crystal  space group  method  result
cherepanovite (RhAs)  -  r2SCAN meta-GGA  mean Bader basin volume (Rh) 15.4 Å³; mean Bader basin volume (As) 15.9 Å³
silver zinc gallium selenide (AgZn2GaSe4)  #121  GW (G0W0 from r2SCAN)  calculated least direct gap 1.99 eV; quasiparticle weight at valence top 0.77; quasiparticle weight at conduction bottom 0.80; calculated band gap with spin-orbit coupling 1.91 eV; calculated least direct gap with spin-orbit coupling 1.91 eV